Calculated properties

Ba2ZrPbO6 in I4/m; vdW-DF-cx; cell volume (20 atoms) 307.8 Å³
In2Ga5As4Sb3 in R3m; HSE12s; cell volume (hexagonal axes, Z = 3) 1135 Å³; volume per atom 27.02 Å³
HgCu2Zr in Fm-3m; mBEEF; cell volume 252.6 Å³; number of atoms in the cell 16
TiPd6Ge in Fm-3m; r2SCAN meta-GGA; cell volume 472.3 Å³; number of formula units Z 4
HfScAu8Zn2 in P-1; DFT-LDA; cell volume 198.0 Å³; number of formula units Z 1
ZrTaAsS in P3m1; r²SCAN+rVV10; cell volume 69.88 Å³; number of atoms in the cell 4
Zr4CoSi4 in C2/m; DFT (PBEsol); cell volume 293.0 Å³; number of formula units Z 2
ordered ZrGe0.5Si0.5O4 in P-4m2; DFT (PBEsol); cell volume (12 atoms) 293.8 Å³
Ti3Ir2NiIn2Al in Amm2; r2SCAN meta-GGA; cell volume (Z = 2) 286.2 Å³
CoSc2RuO6 in R3; r²SCAN+U; cell volume (hexagonal axes) 334.2 Å³; number of formula units Z 3
GeO2 in C2/m; rigid-ion Morse (force field); cell volume (72 atoms) 1726 Å³
t-Na3PS4; B3LYP; cell volume (16 atoms) 362.2 Å³